Calculated properties

Calculations on α-SnO (P4/nmm) with LDA yield a cell volume of 66.63 Å³, a number of formula units Z of 2 and a volume per atom of 16.66 Å³.

Calculations on silicon(IV) oxide (R32) with r2SCAN yield a conventional cell volume (hexagonal axes) of 1031 Å³ and a number of formula units Z of 18.

Calculations on NiC₄O₄·4H₂O (C2/c) with r²SCAN+U+rVV10 yield a conventional cell volume of 749.3 Å³, a number of formula units Z of 4 and a volume per atom of 8.920 Å³.

With PET-OMat-S (machine-learned potential), we obtain for HfSi4C5 (R3m) a cell volume V (hexagonal axes) of 347.5 Å³ and a number of atoms in the cell of 30.

Calculations on BST 50/50 (P4mm) with MACE-MPA-0 (machine-learned potential) yield a unit cell volume of 128.4 Å³, a number of atoms in the cell of 10 and a volume per atom of 12.84 Å³.

With PBE, we obtain for TiWRh₄ (F4̄3m) a cell volume (24 atoms) of 366.3 Å³ and a volume per atom of 15.26 Å³.

With r2SCAN, we obtain for ScMg2 (P-3m1) a volume of the unit cell of 142.1 Å³ and a number of formula units Z of 2.

Calculations on PdAu₇ (Fm3̄m) with HSE06 yield a volume of the conventional unit cell (Z = 4) of 550.5 Å³ and a volume per atom of 17.20 Å³.

Calculations on Sr₂CoVO₆ (P4/mmm) with PBEsol yield a volume of the unit cell of 109.2 Å³, a number of atoms in the cell of 10 and a volume per atom of 10.92 Å³.

With PET-OMat-S (machine-learned potential), we obtain for Co₂HfSi₂ (I4/mmm) a unit cell volume of 133.6 Å³ and a number of atoms in the cell of 10.

Calculations on CaRhSi (P4/nmm) with PET-OMat-S (machine-learned potential) yield a unit cell volume (6 atoms) of 120.3 Å³.

Calculations on MgZn₂FeSn₂O₈ (P222₁) with r²SCAN+U yield a conventional cell volume (Z = 2) of 325.1 Å³ and a volume per atom of 11.61 Å³.

Calculations on CsKYInCl6 (R3) with optB88-vdW yield a volume of the conventional unit cell (hexagonal axes, Z = 3) of 1003 Å³.

Calculations on NaAlSi (P4/nmm) with SevenNet-l3i5 (machine-learned potential) yield a conventional cell volume (6 atoms) of 124.9 Å³ and a volume per atom of 20.82 Å³.

With PBE, we obtain for B2 PtAl a unit cell volume of 29.52 Å³ and a number of formula units Z of 1.

With SevenNet-l3i5 (machine-learned potential), we obtain for LiAlSn₂O₆ (Pmm2) a unit-cell volume (Z = 1) of 125.9 Å³ and a volume per atom of 12.59 Å³.

Calculations on titanium disulphide (P3̄m1) with PBE+D3(BJ) yield a unit-cell volume (3 atoms) of 53.79 Å³.

Calculations on TiTeHI (R3m) with PET-OMat-S+D3(BJ) (machine-learned potential) yield a cell volume (hexagonal axes, 12 atoms) of 238.3 Å³ and a volume per atom of 19.86 Å³.

Calculations on NiPd2CuAu4 (P4/mmm) with PBEsol yield a cell volume V of 119.2 Å³ and a number of formula units Z of 1.

Calculations on TaVSi₄ (P2) with PET-OMat-S (machine-learned potential) yield a unit cell volume of 248.8 Å³ and a number of atoms in the cell of 18.

With revPBE+D3, we obtain for type-I clathrate Ba₄Cu₃Ge₂₀ a cell volume (54 atoms) of 1202 Å³.

Calculations on LiPtInSn (F4̄3m) with r²SCAN+rVV10 yield a cell volume V (Z = 4) of 286.2 Å³.

Calculations on Pd₂Al₃Sn (Pn3̄m) with PBEsol yield a cell volume V of 218.5 Å³ and a number of atoms in the cell of 12.

Calculations on rhombohedral Lu₆MoO₁₂ (R3̄) with PET-OMat-S (machine-learned potential) yield a unit cell volume (hexagonal axes) of 729.7 Å³ and a number of atoms in the cell of 57.